{"formula": "scheelite-type lithium ytterbium fluoride", "xc": "r2SCAN", "Li-projected mean phonon frequency [1/cm]": 402, "Yb-projected mean phonon frequency [1/cm]": 142, "F-projected mean phonon frequency [1/cm]": 297}
{"formula": "calcium rhodium titanium oxide Ca2RhTiO6", "sg": "P2_1/c, No. 14", "xc": "r2SCAN", "centroid of the phonon DOS [1/cm]": 334, "θ_D (from mean phonon frequency) [K]": 641, "widest gap in the phonon density of states [1/cm]": 162, "energy of zero-point lattice vibrations [meV per atom]": 62.2, "c_v at 298 K [kJ/(kg K)]": 0.605}